DFT results

[PBEsol+D3(BJ)] SnSSe (Cm), ultrathin sheet, 1 layer (remark: doubtful): E_vac − E_CBM = 5.2 eV
[PBE] ordered Ti0.5Zr0.5O2 (P-421m), (100) surface plane, 7.2 Å film: E_vac − E_CBM = 4.9 eV